DFT results

r2SCAN+rVV10 run on Cs₂Rb₃KH₆ (C2/m) finished: n(Cs 5p) per atom summed over filled states = 6.0, band center ε_5p − E_VBM of occupied Cs states = -8.27 eV, n(Rb 4p) per atom summed over filled states = 6.0, band center ε_4p − E_VBM of occupied Rb states = -10.64 eV, n(K 3p) per atom summed over filled states = 6.0, band center ε_3p − E_VBM of occupied K states = -13.41 eV
r²SCAN run on CuVS2 (P63/mmc) finished: n(Cu 3d) per atom summed over filled states = 9.7, band center ε_3d − E_VBM of occupied Cu states = -2.62 eV, n(V 3d) per atom summed over filled states = 3.9, band center ε_3d − E_VBM of occupied V states = -2.29 eV, n(S 3p) per atom summed over filled states = 4.6, band center ε_3p − E_VBM of occupied S states = -4.29 eV
r²SCAN run on HoIrSi₃ (I4mm) finished: n(Ho 5d) per atom summed over filled states = 2.2, occupied Ho 5d band centre relative to E_F = -3.61 eV, n(Ir 5d) per atom summed over filled states = 8.1, occupied Ir 5d band centre relative to E_F = -4.20 eV, n(Si 3p) per atom summed over filled states = 2.7, occupied Si 3p band centre relative to E_F = -4.62 eV
r²SCAN run on Sn5(PO4)6 (R-3) finished: n(O 2p) per atom summed over filled states = 5.0, band center ε_2p − E_VBM of occupied O states = -3.06 eV
r2SCAN+rVV10 run on Bi₂F₇ (P2₁/m) finished: n(Bi 6s) per atom summed over filled states = 1.6, band center ε_6s − E_VBM of occupied Bi states = -7.24 eV, n(Bi 6p) per atom summed over filled states = 0.9, band center ε_6p − E_VBM of occupied Bi states = -3.85 eV, n(F 2p) per atom summed over filled states = 5.6, band center ε_2p − E_VBM of occupied F states = -2.64 eV
r2SCAN+rVV10 run on Fr₂CuCrSe₄ (Fddd) finished: n(Cu 3d) per atom summed over filled states = 9.6, occupied Cu 3d band centre relative to E_F = -2.47 eV, n(Cr 3d) per atom summed over filled states = 4.9, occupied Cr 3d band centre relative to E_F = -2.48 eV, n(Se 4p) per atom summed over filled states = 4.7, occupied Se 4p band centre relative to E_F = -2.44 eV
r²SCAN run on CaAl₂ (P6₃/mmc) finished: n(Al 3p) per atom summed over filled states = 2.6, occupied Al 3p band centre relative to E_F = -2.39 eV
r2SCAN+U run on CuSbO₃F (P1̄) finished: n(O 2p) per atom summed over filled states = 5.1, band center ε_2p − E_VBM of occupied O states = -2.85 eV, n(F 2p) per atom summed over filled states = 5.6, band center ε_2p − E_VBM of occupied F states = -4.33 eV
r²SCAN run on Y₂Nb₃Ge₄ (P2₁/c) finished: n(Ge 4p) per atom summed over filled states = 2.9, occupied Ge 4p band centre relative to E_F = -2.98 eV
r²SCAN run on La2Ti4O11 (C2/c) finished: n(O 2p) per atom summed over filled states = 4.8, band center ε_2p − E_VBM of occupied O states = -1.87 eV
r²SCAN run on SrAg₂RuF₈ (P2/m) finished: n(Ag 4d) per atom summed over filled states = 9.9, band center ε_4d − E_VBM of occupied Ag states = -1.20 eV, n(Ru 4d) per atom summed over filled states = 5.6, band center ε_4d − E_VBM of occupied Ru states = -3.72 eV, n(F 2p) per atom summed over filled states = 5.6, band center ε_2p − E_VBM of occupied F states = -4.46 eV
r²SCAN run on Au₃Ga₂Sn (Pmma) finished: n(Au 5d) per atom summed over filled states = 9.6, occupied Au 5d band centre relative to E_F = -5.04 eV, n(Ga 4s) per atom summed over filled states = 1.4, occupied Ga 4s band centre relative to E_F = -6.32 eV, n(Ga 4p) per atom summed over filled states = 2.1, occupied Ga 4p band centre relative to E_F = -3.91 eV